Computed values

Compound	Space group	Functional	Formation energy [eV/atom]
Ag3Mg	P6_3/mmc	PET-OMAD-S (machine-learned potential)	-0.17